Compound & Space group & Case & Functional & Remark & Result \\
\hline
Se5Te & C2, No. 5 & I_Se, Wyck. 4c, x/a = 0.11, y/b = 0.61, z/c = 0.34 & r2SCAN+rVV10 with HSE06 band edges & - & emission FWHM at 300 K for hole capture in charge state 0 0.31 eV \\
O2Si & Cc, No. 9 & N_O, 4a (0.44, 0.44, 0.02) & r2SCAN with HSE06 band edges & - & emission FWHM at 300 K for hole capture in charge state -1 0.86 eV \\
InAlP2 & P-4m2 & Cr on In's site & HSE06 hybrid DFT & - & 300 K emission peak width (FWHM) for capture of a CBM electron by the 0 charge state 0.27 eV \\
SrB2S4 & P21/c & Sr vacancy & r2SCAN with HSE06 band edges & - & 300 K emission peak width (FWHM) for capture of a CBM electron by the -1 charge state 0.41 eV \\
α-Ga2O3 & R-3c, No. 167 & N_O & HSE06 hybrid DFT & - & 300 K emission peak width (FWHM) for capture of a CBM electron by the 0 charge state 0.73 eV \\
strontium gallium oxide Sr3Ga2O6 & I4/mmm, No. 139 & O_i & r2SCAN with HSE06 band edges & further charges may be stable & 300 K emission peak width (FWHM) for capture of a CBM electron by the -1 charge state 0.61 eV \\
thulium uranium oxide Tm6UO12 & R-3, No. 148 & Tm_i & r2SCAN with HSE06 band edges & further charges may be stable & emission FWHM at 300 K for hole capture in charge state +2 0.57 eV \\
diamond (C) & - & N_C & HSE06 hybrid DFT & - & emission FWHM at 300 K for hole capture in charge state 0 0.78 eV \\
lithium tantalum niobium oxide Li4TaNb3O12 & R3, No. 146 & Ti_Nb, 3a (0, 0, 0.86) & r2SCAN with HSE06 band edges & - & 300 K emission peak width (FWHM) for capture of a CBM electron by the 0 charge state 0.72 eV \\
BGeLiO4 & I-4, No. 82 & Ge_Li & r2SCAN with HSE06 band edges & further charges may be stable & 300 K emission peak width (FWHM) for capture of a CBM electron by the +3 charge state 0.79 eV \\
CaGe2O5 & P-1, No. 2 & Al_Ge, 1a (0, 0, 0) & r2SCAN with HSE06 band edges & further charges may be stable & 300 K emission peak width (FWHM) for capture of a CBM electron by the 0 charge state 0.71 eV \\
LaMgO6SrTa & Pc, No. 7 & Y_Sr & r2SCAN with HSE06 band edges & further charges may be stable & emission FWHM at 300 K for hole capture in charge state 0 0.68 eV \\